First-principles data

CaPr2B10O19 [#5] | r2SCAN meta-GGA | average QTAIM atomic volume of Ca: 11.8 Å^3 | average QTAIM atomic volume of Pr: 16.8 Å^3 | average QTAIM atomic volume of B: 1.3 Å^3 | average QTAIM atomic volume of O: 13.9 Å^3